DFT results

MgBeSiO$_{4}$ (R3) was studied in r2SCAN, quasi-harmonic to first order, at constant pressure, with the electrons' part, if any, where its r2SCAN isobaric heat capacity at 300 K equals 107.1 J/(mol K).
D022 NbPd$_{3}$ (I4/mmm) was studied in r2SCAN, quasi-harmonic to first order, at constant pressure, with the electrons' part, if any, where its r2SCAN isobaric heat capacity at 300 K equals 98.8 J/(mol K).
Zr$_{6}$Ta$_{2}$NbC$_{2}$N$_{7}$ (P6$_{3}$mc) was studied in r2SCAN, quasi-harmonic to first order, at constant pressure, with the electrons' part, if any, where its r2SCAN isobaric heat capacity at 300 K equals 355 J/(mol K).
B$_{12}$O$_{15}$N$_{2}$ (R32) was studied in r2SCAN, quasi-harmonic to first order, at constant pressure, with the electrons' part, if any, where its r2SCAN isobaric heat capacity at 300 K equals 348 J/(mol K).
Sc5Pd2Ga5 (Immm) was studied in r2SCAN, quasi-harmonic to first order, at constant pressure, with the electrons' part, if any, where its r2SCAN isobaric heat capacity at 300 K equals 295 J/(mol K).
Ag$_{4}$Zn (P2$_{1}$3) was studied in r2SCAN, quasi-harmonic to first order, at constant pressure, with the electrons' part, if any, where its r2SCAN isobaric heat capacity at 300 K equals 129.0 J/(mol K).
Experimentally, ZnO (zincite, P63mc) has a heat capacity of 40.25 J/(mol K) (298 K). Within r2SCAN, quasi-harmonic to first order, at constant pressure, with the electrons' part, if any, B1 zinc(II) oxide (ZnO) is found to have a r2SCAN isobaric heat capacity at 300 K of 44.0 J/(mol K).
Ga$_{2}$TeS$_{2}$ (I4$_{1}$md) was studied in r2SCAN, quasi-harmonic to first order, at constant pressure, with the electrons' part, if any, where its r2SCAN isobaric heat capacity at 300 K equals 114.5 J/(mol K).